Computed values

triclinic Ga1 S3 Sr1 in P-1, at 300 K
functional: r²SCAN
lattice contribution to the thermal conductivity: 2.0 W m⁻¹ K⁻¹
lattice thermal conductivity κ_pure of isotopically pure material: 2.0 W m⁻¹ K⁻¹
lattice thermal conductivity at a crystallite size of 100 nm: 1.4 W m⁻¹ K⁻¹
lattice thermal diffusivity α_L: 1.3 mm²/s
isochoric heat capacity per unit volume: 1.57 MJ/(m³ K)
heat-capacity-weighted anharmonic phonon linewidth as a percentage of frequency: 3.0

hexagonal Rh2 S6 Ta9 in P-62m
functional: r²SCAN
4d-projected electron count per Rh site in the occupied bands: 8.1
E_F-referenced center of mass of the occupied Rh 4d partial DOS: -3.92 eV
5d-projected electron count per Ta site in the occupied bands: 4.0
E_F-referenced center of mass of the occupied Ta 5d partial DOS: -3.12 eV
3p-projected electron count per S site in the occupied bands: 4.4
E_F-referenced center of mass of the occupied S 3p partial DOS: -5.38 eV

rhombohedral Ac1 Cl1 F1 I1 in R3m
functional: r2SCAN+rVV10 shifted to the HSE06 gap
zero-frequency electronic refractive index: 1.90
ε_∞: 3.62
n(589 nm): 1.94
long-wavelength birefringence: 0.015
optical birefringence at 589 nm: 0.017
ν_d: 31

cubic Br6 Cs2 Ir1 Tl1 in Fm-3m
functional: r2SCAN shifted to the HSE06 gap+SOC
zero-frequency electronic refractive index: 2.14
ε_∞: 4.58
n(589 nm): 2.30
E_onset (direct absorption, α = 1/μm): 2.59 eV
calculated energy difference ΔE (absorption onset minus band gap): 0.24 eV
E_onset (direct absorption, α = 10/μm): 3.14 eV

tetragonal Ba24 O40 Rh1 Sn7 in I-4
functional: r²SCAN
calculated density: 5.90 g/cm3
energy relative to competing phases: 99 meV/atom
cohesive energy (E_coh): 5.15 eV/atom

tetragonal Al2 Ir2 Mg1 in P4/mbm
functional: r²SCAN
electric field gradient V_zz at Mg: 3.70 ×10²¹ V/m²
EFG asymmetry (Mg): 0.00
Mg quadrupolar coupling constant C_Q (absolute value): 17.8 MHz
frequency of the uppermost Mg NQR line: 5.34 MHz
electric field gradient V_zz at Al: -1.76 ×10²¹ V/m²
EFG asymmetry (Al): 0.75

rhombohedral Au3 Pd3 Te8 in R-3m
functional: r2SCAN+rVV10
real permittivity ε′ at 633 nm: -1.1
imaginary part of the relative permittivity at 633 nm: 13

hexagonal Cu1 La3 Se7 Sn1 in P63, F-on-Se substitution, site 6c at 0.1 0.25 0.47, in the growth that favours it most
functional: r2SCAN+rVV10 with HSE06 band edges
formation energy E_f of the defect with charge +1 for a Fermi level at the top of the valence band: 0.66 eV
formation energy E_f of the defect with charge 0 for a Fermi level at the top of the valence band: 2.72 eV
formation energy E_f of the defect with charge -1 for a Fermi level at the top of the valence band: 4.18 eV

Ca2Rh2Sn in P4/mbm
functional: r²SCAN
Rh–Rh nearest-neighbor distance: 2.60 Å
nearest-neighbour Rh–Sn distance: 2.68 Å
nearest-neighbour Ca–Rh distance: 2.95 Å

monoclinic Ga1 P1 Se2 Y4 in P2/m
functional: r²SCAN
elastic modulus c11: 133 GPa
elastic modulus c12: 40.1 GPa
elastic modulus c13: 45.9 GPa
elastic modulus c22: 133 GPa
elastic modulus c23: 51.9 GPa
elastic modulus c33: 125 GPa

tetragonal B2 C2 Ca1 in I4/mcm
functional: r2SCAN+SOC
remark: The undoped crystal's own electrons and holes change the coefficient by 10 μV/K or more up to 10¹⁸ per cm³ at 600 K and up to 10¹⁹ at 900 K, and the second set's often at heavier doping and lower temperature too. Those values hang on the gap, and on giving electrons and holes the same relaxation time. r2SCAN usually makes a gap too narrow. HSE06 gives these bands a gap of 0.98 eV
undoped thermopower S at 600 K with relaxation time inversely proportional to the DOS: -275 uV/K
undoped thermopower S at 900 K with relaxation time inversely proportional to the DOS: -249 uV/K

In5Ga2N7 in I-4m2
functional: PET-OMAD-S (machine-learned potential)
bulk elastic modulus: 142 GPa

YAs on ZnO(10-10)
functional: r²SCAN
interface energy per unit area: -0.46 J m⁻²

monoclinic Bi1 Rh1 Sr1 in P21/c
functional: r2SCAN+rVV10
V/N: 27.1 A^3/atom

monoclinic Ga1 Ge1 Te1 in C2/m, +2.25% uniaxial strain along [100], other dimensions held
functional: r2SCAN+rVV10
lowest optical phonon frequency at Γ (imaginary shown as negative): 40.60 cm⁻¹

cubic RuS2(100)/rhombohedral Cs2O(10-14) heterostructure
functional: r2SCAN+rVV10 with HSE06 band edges
valence-band offset (film minus the substrate): -1.18 eV
conduction-band offset (film minus the substrate): -1.70 eV

Hg4Te3Se in P-4m2, (110) surface
functional: r2SCAN+rVV10
surface ionization energy: 5.32 eV

cubic Ba2 O6 Sn1 Zr1 in Fm-3m
functional: r²SCAN
V/N: 14.5 A^3/atom

orthorhombic Ba1 O16 Ta6 in Amm2
functional: r²SCAN
VB1–VB2 splitting: 0.12 eV

ZnGa in C2/m
functional: r²SCAN
DOS(E_F): 0.27 per eV per atom

Laves phase U2Fe3Ge in P63/mmc
functional: r²SCAN
U 6d partial density of states at the Fermi level per eV per U atom: 0.42
U 5f partial density of states at the Fermi level per eV per U atom: 1.70
Fe 3d partial density of states at the Fermi level per eV per Fe atom: 0.60
Ge 4s partial density of states at the Fermi level per eV per Ge atom: 0.008
Ge 4p partial density of states at the Fermi level per eV per Ge atom: 0.18

rhombohedral As1 Cd1 N1 Zr1 in R-3m
functional: r²SCAN
density of states N(E) averaged over approximately E_F ± 0.2 eV: 0.098 states/eV per atom

monoclinic Au1 Ba5 Ni1 in C2/c
functional: r²SCAN
V/N: 48.6 A^3/atom

Sr3GaAs3 in Pnma
functional: r2SCAN+rVV10
hull distance: 0.0 meV/atom
cohesive energy (E_coh): 3.81 eV/atom
calculated density: 4.66 g/cm3
measured: Sr3GaAs3 (orthorhombic): density = 4.63 g/cm³ (200 K, X-ray density)

ZnSSe (Se fraction 0.8125)/ZnSSe (Se fraction 0.9375) interface, coherently strained to (110)-oriented ZnS0.1875Se0.8125
functional: HSE06+SOC
conduction-band offset (second layer minus the first layer): 0.017 eV
valence-band offset (first layer minus the second layer): -0.104 eV
calculated E_g(first layer): 2.460 eV
calculated E_g(second layer): 2.373 eV

hexagonal Cd1 In3 Zr5 in P63/mcm
functional: r²SCAN
magnetization M: 0.00 μB per atom

cubic YB12(111)/rhombohedral Al2O3(01-12)
functional: r2SCAN+rVV10
shortest distance across the interface: 1.47 Å

2H-AgGaO2
functional: r²SCAN
mean atoms-in-molecules (AIM) charge on Ag: 0.52 e
mean atoms-in-molecules (AIM) charge on Ga: 1.99 e
mean atoms-in-molecules (AIM) charge on O: -1.26 e

orthorhombic K1 P1 in P212121
functional: r²SCAN
remark: signs depend on the cell's orientation
SHG coefficient d14: -3.19 pm/V

tetragonal In3 Mo1 Ti4 in P4/mmm
functional: r²SCAN
nearest-neighbour Ti–Mo distance: 2.67 Å
nearest-neighbour Ti–In distance: 2.95 Å

rhombohedral Ba1 Ca2 Ge2 Zn2 in R-3m
functional: r²SCAN
bulk elastic modulus: 40 GPa

tetragonal CdP2, H at an interstitial site, in the growth that favours it most
functional: r2SCAN with HSE06 band edges
defect formation energy E^f for a mid-gap Fermi level: 1.48 eV